With HSE, we obtain for LiMnP (No. 129) a computed bandgap of 1.34 eV.

Calculations on RbNa2Bi (No. 225) with HSE06 with spin-orbit coupling yield a signed inversion gap at the HSE06 level (positive if normal, negative if inverted) of -0.10 eV, a spin-orbit splitting of the valence top by HSE06 of 1.97 eV and a height of the fourfold level over the branch point by HSE06 of -0.25 eV.

With GGA-PBEsol, we obtain for Ni2TiIn (No. 225) a ρel-ph (T = 300 K, lowest-resistivity direction) of 62.59 micro-ohm cm, an electrical resistivity anisotropy ratio (max/min) of 1.00, an electron-phonon resistivity at 77 K in the Ziman approximation of 12.83 micro-ohm cm, a phonon-limited (1/ρ)(dρ/dT) at room temperature of 0.35 % per K, a τ_Drude(300 K) of 5.5 fs and an unscreened plasma energy ħω_p calculated with the PBEsol functional of 3.78 eV.

With r2SCAN+U, we obtain for K2WMoO6 (No. 12) a ρ_calc of 5.99 g cm⁻³.